Simulation summary

crystal  space group  case  method  result
lithium tellurite  C2/c, #15  (001) facet, terminated by Te over O  r2SCAN+rVV10  outer atoms move out from slab middle (Te) 0.01 Å
La2W2Si2C  C2/m  (20-1) surface, ending in half a plane of C over La  r2SCAN meta-GGA  outer atoms move out from slab middle (C) -0.46 Å
BiInS  C2/m  (100) surface, ending in S over Bi  r2SCAN+rVV10  outer atoms move out from slab middle (S) 0.00 Å
MnPd2  Pnma, #62  (013) facet, terminated by MnPd2 over MnPd2  r2SCAN meta-GGA  outer atoms move out from slab middle (Pd) -0.03 Å; outer atoms move out from slab middle (Mn) -0.06 Å
BaNi2S4  P21/m, #11  (001) facet, terminated by Ba (out of BaS) over S (out of BaS) and S  r2SCAN meta-GGA  outer atoms move out from slab middle (Ba) -0.40 Å
C11H10Cl2CuIN2S2  P-1, #2  (010) facet, terminated by HCl over H  r2SCAN+rVV10  outer atoms move out from slab middle (Cl) 0.06 Å; outer atoms move out from slab middle (H) -0.22 Å
V2C  P-3m1  (0001) surface, ending in V over C  r2SCAN meta-GGA  outer atoms move out from slab middle (V) -0.03 Å
Al2BiSb  I-42d, #122  (001) facet, terminated by half a layer of Al over BiSb  r2SCAN+rVV10  outer atoms move out from slab middle (Al) -1.73 Å
barium nickel vanadate  R-3, #148  (01-12) facet, terminated by O over Ni  r2SCAN+U  outer atoms move out from slab middle (O) -0.02 Å
Y2Be2GeO7  P-421m  (101) surface, ending in Y over O  r2SCAN meta-GGA  outer atoms move out from slab middle (Y) -0.24 Å
NbMo4  C2/m  (40-1) surface, ending in NbMo4 over NbMo4  r2SCAN meta-GGA  outer atoms move out from slab middle (Mo) -0.11 Å; outer atoms move out from slab middle (Nb) 0.03 Å
B2 OsAl  -  (110) facet, terminated by OsAl over OsAl  r2SCAN meta-GGA  outer atoms move out from slab middle (Os) -0.04 Å; outer atoms move out from slab middle (Al) 0.02 Å
barium zinc fluoride  Cmc21, #36  (100) facet, terminated by BaZnF4 over BaZnF4  r2SCAN meta-GGA  outer atoms move out from slab middle (Ba) -0.12 Å; outer atoms move out from slab middle (Zn) -0.13 Å
Sr5InGe2  I4/mcm  (001) surface, ending in half a plane of In over 2 Sr  r2SCAN meta-GGA  outer atoms move out from slab middle (In) -0.42 Å
ZrFe6Ge4  R-3m, #166  (01-12) facet, terminated by Ge over 2 Fe  r2SCAN meta-GGA  outer atoms move out from slab middle (Ge) -0.02 Å
MgHf5N6  C2/m, #12  (10-1) facet, terminated by MgHf5N6 over MgHf5N6  r2SCAN meta-GGA  outer atoms move out from slab middle (N) 0.02 Å; outer atoms move out from slab middle (Hf) -0.11 Å; outer atoms move out from slab middle (Mg) 0.00 Å
Ca5MgZn2  I4/mcm, #140  (101) facet, terminated by half a layer of Ca over Ca and Zn  r2SCAN meta-GGA  outer atoms move out from slab middle (Ca) -0.17 Å
RbYS2  R-3m, #166  (0001) facet, terminated by half a layer of Rb over S  r2SCAN+rVV10  outer atoms move out from slab middle (Rb) -0.32 Å
Nb2RuPdSn2  I-42d  (110) surface, ending in Nb2RuPdSn2 over Nb2RuPdSn2  r2SCAN meta-GGA  outer atoms move out from slab middle (Nb) -0.16 Å; outer atoms move out from slab middle (Sn) 0.22 Å; outer atoms move out from slab middle (Pd) -0.08 Å; outer atoms move out from slab middle (Ru) -0.14 Å
monoclinic VTe2  C2/m  (20-1) surface, ending in 2 Te over Te  r2SCAN+rVV10  outer atoms move out from slab middle (Te) 0.03 Å
K2PdS2  Immm, #71  (011) facet, terminated by K over S  r2SCAN meta-GGA  outer atoms move out from slab middle (K) -0.14 Å
Ga4AsP3  P-43m, #215  (100) facet, terminated by half a layer of AsP over 2 Ga  r2SCAN meta-GGA  outer atoms move out from slab middle (As) 0.11 Å; outer atoms move out from slab middle (P) -0.02 Å
K3LiP2O7  C2221  (110) surface, ending in O over Li and O  r2SCAN meta-GGA  outer atoms move out from slab middle (O) -0.05 Å
Ga2GeO5  Pnnm, #58  (011) facet, terminated by O over GaO2  r2SCAN meta-GGA  outer atoms move out from slab middle (O) 0.17 Å
D022 vanadium trialuminide  I4/mmm, #139  (112) facet, terminated by VAl3 over VAl3  r2SCAN meta-GGA  outer atoms move out from slab middle (V) -0.11 Å
calcium ferrite-type CaAl2O4  Pnma, #62  (101) facet, terminated by O (out of AlO) over half a layer of O, Al (out of AlO) and Ca  r2SCAN meta-GGA  outer atoms move out from slab middle (O) -0.21 Å
BaZn2Si2  I4/mmm, #139  (103) facet, terminated by Zn over Si  r2SCAN meta-GGA  outer atoms move out from slab middle (Zn) -0.31 Å
Zr5ZnSb3  P63/mcm, #193  (10-11) facet, terminated by half a layer of Zn over Zr  r2SCAN meta-GGA  outer atoms move out from slab middle (Zn) 0.02 Å
BaCaAg  P21/c  (010) surface, ending in Ca over Ba  r2SCAN meta-GGA  outer atoms move out from slab middle (Ca) -0.14 Å
TiSi2O6  C2/c  (110) surface, ending in O over TiO  r2SCAN meta-GGA  outer atoms move out from slab middle (O) 0.11 Å
SrMgCoF6  P-31c, #163  (10-10) facet, terminated by half a layer of Sr2F4 over MgCo  r2SCAN+U  outer atoms move out from slab middle (F) -0.06 Å; outer atoms move out from slab middle (Sr) -0.51 Å
dizirconium silicide  I4/mcm, #140  (100) facet, terminated by half a layer of Si over Zr  r2SCAN meta-GGA  outer atoms move out from slab middle (Si) -0.17 Å